Computed values

## L21 GaNi$_{2}$Ta
PBEsol results
lowest optical phonon at the zone centre (negative if imaginary): 139.8 cm⁻¹
mean linear thermal expansion coefficient at 300 K: 11.15 10⁻⁶/K
mean Grüneisen parameter at 300 K: 2.303
heat capacity at constant pressure at 300 K: 98.96 J/(mol K)
entropy at 298.15 K: 147.84 J/(mol K)

## VRuCoPd [Pmmm]
PBEsol+DMFT results
electronic heat capacity coefficient γ: 13.324 mJ/(mol K²)

## tetragonal Ni$_{2}$MgSc$_{2}$ [P4/mbm, No. 127]
r²SCAN results
energy above hull: 21 meV/atom
cohesive energy: 4.17 eV/atom
states at Fermi level: 0.85 per eV per atom
unenhanced Sommerfeld coefficient: 10.05 mJ/(mol K²)
density: 4.51 g/cm³

## tetragonal Al$_{3}$Zn$_{5}$Dy [I4/mmm, No. 139]
r²SCAN results
energy above hull: 14 meV/atom
states at Fermi level: 0.21 per eV per atom
unenhanced Sommerfeld coefficient: 4.50 mJ/(mol K²)
density: 6.42 g/cm³

## tetragonal InTi$_{4}$Ge$_{7}$ [I$\bar{4}$m2, No. 119]
r²SCAN results
energy above hull: 78 meV/atom
cohesive energy: 4.39 eV/atom
states at Fermi level: 0.26 per eV per atom
unenhanced Sommerfeld coefficient: 7.2 mJ/(mol K²)
density: 6.80 g/cm³

## tetragonal ordered BaZn$_{2}$Ge$_{1.5}$Si$_{0.5}$ [P$\bar{4}$m2, No. 115]
r²SCAN results
energy above hull: 24 meV/atom
cohesive energy: 3.03 eV/atom
states at Fermi level: 0.27 per eV per atom
unenhanced Sommerfeld coefficient: 3.20 mJ/(mol K²)
density: 6.10 g/cm³

## orthorhombic Co$_{2}$Sr$_{3}$O$_{5}$Cl$_{2}$ [Imm2, No. 44]
r²SCAN+U results
isochoric heat capacity (50 K): 58 J/(mol K)
isochoric heat capacity (100 K): 142 J/(mol K)
isochoric heat capacity (200 K): 227 J/(mol K)
isochoric heat capacity (298 K): 259 J/(mol K)
isochoric heat capacity (600 K): 288 J/(mol K)
isochoric heat capacity (1000 K): 295 J/(mol K)

## triclinic W$_{2}$FeYO$_{8}$ [P$\bar{1}$, No. 2]
r²SCAN+U results
vibrational entropy (50 K): 18 J/(mol K)
vibrational entropy (100 K): 65 J/(mol K)
vibrational entropy (200 K): 161 J/(mol K)
vibrational entropy (298 K): 242 J/(mol K)
vibrational entropy (600 K): 420 J/(mol K)
vibrational entropy (1000 K): 565 J/(mol K)

## orthorhombic Rh$_{2}$ScB$_{3}$ [Cmcm, No. 63]
r²SCAN results
energy above hull: 15 meV/atom
cohesive energy: 6.28 eV/atom
states at Fermi level: 0.27 per eV per atom
unenhanced Sommerfeld coefficient: 3.78 mJ/(mol K²)
density: 7.34 g/cm³

## Ba2RhAuN [P4/mmm]
PBEsol+DMFT results
electronic heat capacity coefficient γ: 4.280 mJ/(mol K²)

## TaW6Mo5 [Immm]
r²SCAN results
energy above hull: 21 meV/atom
cohesive energy: 7.03 eV/atom
states at Fermi level: 0.41 per eV per atom
unenhanced Sommerfeld coefficient: 11.5 mJ/(mol K²)
density: 15.32 g/cm³
formation energy with spin-orbit coupling: -0.030 eV/atom

## β-MnS [F-43m]
r²SCAN results
vibrational entropy (50 K): 7.4 J/(mol K)
vibrational entropy (100 K): 20.8 J/(mol K)
vibrational entropy (200 K): 44.4 J/(mol K)
vibrational entropy (298 K): 61.6 J/(mol K)
vibrational entropy (600 K): 94.8 J/(mol K)
vibrational entropy (1000 K): 119.8 J/(mol K)
experiment: MnS (green, Fm-3m): standard entropy = 19.2 cal/(mol K) (298 K)